{"formula": "Ba2Zn4Ga3Ge", "sg": "P-4m2", "xc": "r2SCAN meta-GGA", "quadrupole coupling size (Ge) [MHz]": 45.5, "highest NQR line (Ge) [MHz]": 7.59}